Computed values

## orthorhombic SnInTlMgS4 in I222, orthorhombic
rev-vdW-DF2 results
remark: doubtful: the cell and its end members may not have kept one structure
MgTl2SnS4–MgIn2SnS4 mixing energy (I-42m endmembers as reference): 0.871 meV atom⁻¹